Calculated properties

DFT-r2SCAN run on 2H-aluminium nitride, at 3 GPa finished: calculated minimum vertical band gap = 5.060 eV [expt.: AlN (hexagonal, P63mc) at ambient pressure: band gap = 6.0 eV]
HSE06@PBE run on NaNCO [R3m], +2% biaxial strain in the (0001) plane finished: calculated band gap = 5.90 eV